Computed values

formula, symmetry, theory, result
Li2MgZrSe4, P2/m, DFT (r2SCAN), unit cell volume 165.7 Å³; number of formula units Z 1
Bi3Nb4SbZr4, "Amm2, no. 38", DFT (r2SCAN), unit cell volume 531.4 Å³; number of formula units Z 2
InNaSnTe4, "I-4, no. 82", hybrid DFT (HSE06), unit cell volume (Z = 2) 548.8 Å³
CuS3TeTl, "P213, no. 198", r2SCAN+rVV10, unit cell volume (24 atoms) 682.3 Å³
wurtzite GaN, -, MACE-MPA-0 (machine-learned potential), unit cell volume 46.70 Å³; number of formula units Z 2; volume per atom 11.68 Å³
Ba3Nb2O9Sr, "P-3m1, no. 164", DFT (r2SCAN), unit cell volume (15 atoms) 235.4 Å³; volume per atom 15.69 Å³
KLuO2, "P63/mmc, no. 194", r2SCAN+D3(BJ)-ATM, unit cell volume (Z = 2) 120.4 Å³
C2HfW, "R-3m, no. 166", PET-OMat-S (machine-learned potential), "unit cell volume (hexagonal axes, Z = 3) 136.3 Å³"
IrRu, P4/mmm, DFT (PBEsol), unit cell volume (2 atoms) 27.39 Å³
BCo4Pr, "P6/mmm, no. 191", DFT (PBE), unit cell volume (12 atoms) 155.0 Å³
HfNiRh2, "P4/mmm, no. 123", HSE12, unit cell volume (Z = 1) 56.57 Å³; volume per atom 14.14 Å³
SZn, "Cmcm, no. 63", rVV10, unit cell volume 153.8 Å³; number of formula units Z 4
Cu3VS4, P-43m, DFT (PBEsol), unit cell volume (8 atoms) 138.3 Å³
K4AuBr2Cl, P2/m, DFT (r2SCAN), unit cell volume (8 atoms) 280.9 Å³
NiSn2, Fm-3m, DFT-LDA, unit cell volume (Z = 4) 230.3 Å³
Fe3Li5O8, "P2/m, no. 10", r2SCAN+U, unit cell volume 139.2 Å³; number of atoms in the cell 16
SiSn, "P-3m1, no. 164", DFT-LDA, unit cell volume (4 atoms) 104.9 Å³
LiBi, P4/mmm, r2SCAN+rVV10, unit cell volume 47.16 Å³; number of atoms in the cell 2
As2BaO8Ti, "C2/m, no. 12", SevenNet-0 (machine-learned potential), unit cell volume 373.5 Å³; number of formula units Z 2
Bi2MnNiO6, "C2/c, no. 15", r2SCAN+U, unit cell volume 469.6 Å³; number of atoms in the cell 40; volume per atom 11.74 Å³
TlSmTe2, R-3m, r2SCAN+rVV10, unit cell volume (hexagonal axes) 423.5 Å³; number of atoms in the cell 12; volume per atom 35.29 Å³
CoTa2, "I4/mcm, no. 140", rMS-RPBEl, unit cell volume (12 atoms) 182.4 Å³
BiNbO5, "Cc, no. 9", DFT (PBE), unit cell volume 373.9 Å³; number of formula units Z 4; volume per atom 13.35 Å³
C16H12N2O8PtS4, "P-1, no. 2", r2SCAN+D3(BJ), unit cell volume (Z = 1) 478.5 Å³
Ba2NbO6Zr, "P4/mmm, no. 123", SevenNet-l3i5 (machine-learned potential), unit cell volume (Z = 1) 148.9 Å³
RhZn2Al6, P-62m, HISS, unit cell volume 138.0 Å³; number of formula units Z 1; volume per atom 15.34 Å³
body-centered cubic Ta, -, DFT (r2SCAN), unit cell volume 36.21 Å³; number of atoms in the cell 2
Ca2MgNi3, "P63/mmc, no. 194", r2SCAN+rVV10, unit cell volume 204.8 Å³; number of atoms in the cell 12
F6Rb2Zr, "P-3m1, no. 164", HSE06+D3, unit cell volume 152.9 Å³; number of atoms in the cell 9
cubic antiperovskite Ba3OSn, -, DFT-LDA, unit cell volume 152.0 Å³; number of atoms in the cell 5
Bi2Ni3Sn2, "Cm, no. 8", SevenNet-0 (machine-learned potential), unit cell volume 277.2 Å³; number of atoms in the cell 14
GeO8Zr3, "I-42m, no. 121", DFT (PBEsol), unit cell volume 260.7 Å³; number of formula units Z 2